{"formula": "Im-3m Ta(100) on I-42m NiSi3P4(100)", "xc": "r2SCAN+rVV10", "remark": "this method failed a lab check: work of separation", "work of separation W_sep [J m⁻²]": 4.22}
{"formula": "triclinic In₄Sn₃O₁₂ (001) grown on monoclinic Y₂SiO₅ (111̄)", "xc": "r2SCAN+rVV10", "work of separation W_sep [J m⁻²]": 1.78, "shortest interatomic distance across the interface [Å]": 2.02, "interfacial dipole energy [eV]": 1.20}
{"formula": "cubic RhSi (100) grown on cubic HfC (100)", "xc": "r2SCAN+rVV10", "work of separation W_sep [J m⁻²]": 3.09, "shortest interatomic distance across the interface [Å]": 2.01, "contact potential difference (CPD) [eV]": 0.35}
{"formula": "tetragonal MgF₂ (110) grown on rhombohedral GeTe (112̄0)", "xc": "r2SCAN+rVV10", "work of separation W_sep [J m⁻²]": 0.24, "shortest interatomic distance across the interface [Å]": 2.68, "interfacial dipole energy [eV]": 0.14}
{"formula": "Cu(111) on Al2O3(01−12) (corundum structure)", "observed": "Cu on Al2O3 (a-Al2O3): work of adhesion 0.49 J/m² (liquid metal)", "xc": "r2SCAN+rVV10", "remark": "this method failed a lab check: a work of adhesion's change between two substrates", "work of separation W_sep [J m⁻²]": 1.15, "work of adhesion (capped at twice the metal surface energy) [J m⁻²]": 1.15, "Young contact angle θ_Y [°]": 112}
{"formula": "F-43m NbFeSb(110) on Pbcn MgTe2O5(001)", "xc": "r2SCAN+rVV10", "work of separation W_sep [J m⁻²]": 2.38, "shortest interatomic distance across the interface [Å]": 1.83, "interfacial dipole energy [eV]": 0.53}
{"formula": "rhombohedral AgScO₂ (0001) grown on hexagonal ZnO (0001)A", "xc": "r2SCAN+rVV10", "work of separation W_sep [J m⁻²]": 1.69, "shortest interatomic distance across the interface [Å]": 2.03, "interfacial dipole energy [eV]": -1.25}
{"formula": "tetragonal AgAlS₂ (101) grown on zinc-blende AlSb (110)", "xc": "r2SCAN+rVV10", "work of separation W_sep [J m⁻²]": 0.880, "shortest interatomic distance across the interface [Å]": 2.29, "interfacial dipole energy [eV]": 0.221}
{"formula": "cubic AlAs (110) grown on tetragonal BiOCl (001)", "xc": "r2SCAN+rVV10", "work of separation W_sep [J m⁻²]": 0.306, "shortest interatomic distance across the interface [Å]": 2.51, "interfacial dipole energy [eV]": 0.492}
{"formula": "cubic CdTe (111)A grown on hexagonal MoTe₂ (0001), coincidence cell 2", "xc": "r2SCAN+rVV10", "work of separation W_sep [J m⁻²]": 0.293, "shortest interatomic distance across the interface [Å]": 3.42, "interfacial dipole energy [eV]": 0.313}
{"formula": "defect chalcopyrite ZnAl₂Te₄ (100) grown on γ-Li₃PO₄ (101)", "xc": "r2SCAN+rVV10", "work of separation W_sep [J m⁻²]": 0.25, "shortest interatomic distance across the interface [Å]": 2.84, "interfacial dipole energy [eV]": -0.43}
{"formula": "Pnma PtGe(001) on I4/mcm Ir3Si(001)", "xc": "r2SCAN+rVV10", "work of separation W_sep [J m⁻²]": 3.51, "shortest interatomic distance across the interface [Å]": 2.41, "contact potential difference (CPD) [eV]": -0.514}
{"formula": "Cmce Ga(100) on P63/mmc AlTi4N3(0001)", "xc": "r2SCAN+rVV10", "work of separation W_sep [J m⁻²]": 3.66, "shortest interatomic distance across the interface [Å]": 2.63, "contact potential difference (CPD) [eV]": -0.398}
{"formula": "Fm-3m NaF(100) on F-43m TmNiSb(100)", "xc": "r2SCAN+rVV10", "work of separation W_sep [J m⁻²]": 0.497, "shortest interatomic distance across the interface [Å]": 2.37, "interfacial dipole energy [eV]": -2.49}
{"formula": "Cu (001) on a ζ-Fe2N-type Mo₂C (111) substrate", "observed": "Cu on Mo2C: work of adhesion 2.5 J/m² (1373 K, liquid metal, nonreactive, contact angle)", "xc": "r2SCAN+rVV10", "work of separation W_sep [J m⁻²]": 3.38, "work of adhesion (capped at twice the metal surface energy) [J m⁻²]": 3.38, "Young contact angle θ_Y [°]": 47.7, "interfacial separation [Å]": 1.14}
{"formula": "perovskite GdScO₃ (100) grown on fluorite CaF₂ (110)", "xc": "r2SCAN+rVV10", "work of separation W_sep [J m⁻²]": 1.22, "shortest interatomic distance across the interface [Å]": 2.17, "interfacial dipole energy [eV]": 1.93}
{"formula": "Im-3m Na(111) on Cmce Bi2TeO6(110)", "xc": "r2SCAN+rVV10", "remark": "this method failed a lab check: work of separation", "work of separation W_sep [J m⁻²]": 2.59}
{"formula": "bcc Ta (110) grown on rhombohedral Ga₇Te₁₀ (011̄2)", "xc": "r2SCAN+rVV10", "remark": "this method failed a lab check: work of separation", "work of separation W_sep [J m⁻²]": 2.69}
{"formula": "fcc Cu (111) grown on cubic BAs (111)B", "xc": "r2SCAN+rVV10", "remark": "this method failed a lab check: work of separation", "work of separation W_sep [J m⁻²]": 2.04}
{"formula": "Sn(100) on B-ended ScB2(0001) (aluminium diboride structure)", "xc": "r2SCAN+rVV10", "work of separation W_sep [J m⁻²]": 2.39, "work of adhesion (capped at twice the metal surface energy) [J m⁻²]": 1.19, "Young contact angle θ_Y [°]": 0, "interfacial separation [Å]": 2.20}
{"formula": "orthorhombic TiSi (210) grown on tetragonal Ca₂ZnN₂ (001)", "xc": "r2SCAN+rVV10", "remark": "this method failed a lab check: work of separation", "work of separation W_sep [J m⁻²]": 1.34}
{"formula": "rhombohedral InF₃ (101̄1) grown on chalcopyrite CuBS₂ (101)", "xc": "r2SCAN+rVV10", "work of separation W_sep [J m⁻²]": 1.24, "shortest interatomic distance across the interface [Å]": 1.38, "interfacial dipole energy [eV]": 1.29}
{"formula": "tetragonal WSi₂ (101) grown on hexagonal Zr (0001)", "xc": "r2SCAN+rVV10", "work of separation W_sep [J m⁻²]": 4.23, "shortest interatomic distance across the interface [Å]": 2.63, "contact potential difference (CPD) [eV]": 0.80}
{"formula": "TiN (001) on an anti-CdI2-type Nb₂C (0001) substrate", "xc": "r2SCAN+rVV10", "work of separation W_sep [J m⁻²]": 3.05, "work of adhesion (capped at twice the metal surface energy) [J m⁻²]": 3.05, "Young contact angle θ_Y [°]": 45, "interfacial separation [Å]": 2.20}
{"formula": "Fd-3m Ca2Ta2O7(100) on P2/c GdTaO4(001)", "xc": "r2SCAN+rVV10", "work of separation W_sep [J m⁻²]": 1.58, "shortest interatomic distance across the interface [Å]": 1.98, "interfacial dipole energy [eV]": -0.67}
{"formula": "ilmenite-type CaSnO₃ (011̄2) grown on orthorhombic Sr₂Ta₂O₇ (010), coincidence cell 2", "xc": "r2SCAN+rVV10", "work of separation W_sep [J m⁻²]": 1.10, "shortest interatomic distance across the interface [Å]": 2.21, "interfacial dipole energy [eV]": -0.438}
{"formula": "C49 ZrSi₂ (001) grown on trigonal Ti₂O (011̄1)", "xc": "r2SCAN+rVV10", "work of separation W_sep [J m⁻²]": 2.86, "shortest interatomic distance across the interface [Å]": 2.30, "contact potential difference (CPD) [eV]": 0.85}
{"formula": "cubic AlP (110) grown on trigonal GeO₂ (101̄0)", "xc": "r2SCAN+rVV10", "work of separation W_sep [J m⁻²]": 2.31, "shortest interatomic distance across the interface [Å]": 1.69, "interfacial dipole energy [eV]": -1.30}
{"formula": "TiSi₂ (001) [Fddd] grown on cubic CaS (100)", "xc": "r2SCAN+rVV10", "remark": "this method failed a lab check: work of separation", "work of separation W_sep [J m⁻²]": 1.04}
{"formula": "rhombohedral GaF₃ (011̄2) grown on HfO₂ (001) [Pbca], coincidence cell 3", "xc": "r2SCAN+rVV10", "work of separation W_sep [J m⁻²]": 1.73, "shortest interatomic distance across the interface [Å]": 1.91, "interfacial dipole energy [eV]": 0.619}